{"formula": "orthorhombic CaSnO3", "xc": "hybrid DFT (HSE06)", "lattice thermal conductivity along the a axis at 300 K from the Boltzmann transport equation with HSE06 [W/m-K]": 6.27, "lattice thermal conductivity κb at 300 K from HSE06 BTE calculations [W/m-K]": 6.93, "lattice part of the thermal conductivity parallel to c at 300 K (Boltzmann transport theory, HSE06 hybrid DFT) [W/m-K]": 6.80, "Λ50 at 300 K (phonon BTE, HSE06) [nm]": 37.6, "mean phonon thermal conductivity κph at 300 K for isotopically pure material (Boltzmann transport, HSE06) [W/m-K]": 6.73, "relative contribution of four-phonon processes to the scattering of heat-carrying modes at 300 K, from the Boltzmann transport equation with HSE06 [%]": 13.1, "observed": "thermal conductivity = 0.0333 W/(cm K), or 3.33 W/(m K) (ceramic, 338.6 K, sample density 5.08 g/cm3, water absorption 0.57%, longitudinal heat flow), thermal conductivity = 0.0327 W/(cm K), or 3.27 W/(m K) (ceramic, 318.7 K, sample density 5.08 g/cm3, water absorption 0.57%, longitudinal heat flow)"}